Simulation summary

MgTl2Se4 (space group No. 166)
functional: LDA
cell volume (hexagonal axes, 21 atoms): 581.9 Å³

C2H12Ga2N2 (space group P21/c)
functional: r2SCAN+D4
cell volume: 339.3 Å³
number of formula units Z: 2
volume per atom: 9.426 Å³

CoTa2S6 (space group No. 166)
functional: r2SCAN+rVV10
cell volume (hexagonal axes, 27 atoms): 499.8 Å³
volume per atom: 18.51 Å³

La5MgGa4 (space group No. 123)
functional: r2SCAN
cell volume (Z = 1): 277.7 Å³

Ga5AlN2As4 (space group No. 8)
functional: r2SCAN
cell volume: 441.0 Å³
number of atoms in the cell: 24

SrBaCaNSb (space group No. 47)
functional: PET-OMat-S (machine-learned potential)
cell volume: 144.6 Å³
number of atoms in the cell: 5
volume per atom: 28.92 Å³

RbAlF2Cl2 (space group P4/mmm)
functional: PBEsol
cell volume (Z = 1): 113.7 Å³

Ru3Cu (space group No. 25)
functional: r2SCAN
cell volume (4 atoms): 52.79 Å³

Ba8GeN2 (space group No. 12)
functional: r2SCAN+rVV10
cell volume (Z = 2): 1154 Å³
volume per atom: 52.46 Å³

LaRhBi (space group No. 216)
functional: r2SCAN
cell volume (12 atoms): 322.6 Å³

silver chromium disulfide (space group No. 160)
functional: r2SCAN
cell volume (hexagonal axes): 219.8 Å³
number of formula units Z: 3

MoTa2VC3 (space group No. 160)
functional: PBEsol
cell volume (hexagonal axes): 235.7 Å³
number of atoms in the cell: 21

BST50 (space group No. 123)
functional: MACE-MPA-0+D3(BJ) (machine-learned potential)
cell volume (10 atoms): 124.4 Å³
volume per atom: 12.44 Å³

Zr4AlN2 (space group No. 194)
functional: revTPSS
cell volume (14 atoms): 227.9 Å³
volume per atom: 16.28 Å³

CuBeSCl (space group No. 160)
functional: r2SCAN
cell volume (hexagonal axes, Z = 3): 196.8 Å³

InCoF6 (space group No. 148)
functional: PBEsol
cell volume (hexagonal axes): 316.3 Å³
number of atoms in the cell: 24
volume per atom: 13.18 Å³

Zr2GeO6 (space group P-1)
functional: PBE
cell volume: 206.5 Å³
number of atoms in the cell: 18

B2Te5 (space group I4/m)
functional: SCAN
cell volume (14 atoms): 376.1 Å³

In2PdAu3Sn3 (space group No. 156)
functional: SevenNet-l3i5 (machine-learned potential)
cell volume: 215.9 Å³
number of formula units Z: 1
volume per atom: 23.99 Å³

PbHg6S7 (space group R3m)
functional: MACE-MPA-0 (machine-learned potential)
cell volume (hexagonal axes, 42 atoms): 1188 Å³
volume per atom: 28.29 Å³

BC8 tin
functional: r2SCAN+rVV10
cell volume (16 atoms): 506.1 Å³
volume per atom: 31.63 Å³

Sn3Zn3SeTe5 (space group No. 10)
functional: r2SCAN
cell volume (12 atoms): 322.7 Å³
volume per atom: 26.89 Å³

cubic antiperovskite Ca3PbO
functional: PBEsol
cell volume (5 atoms): 110.6 Å³

Rb2AgRhF6 (space group No. 225)
functional: r2SCAN
cell volume: 653.2 Å³
number of atoms in the cell: 40